LDA predicts that hexagonal TiB₂ has a unit cell volume (3 atoms) of 24.57 Å³ and a volume per atom of 8.189 Å³.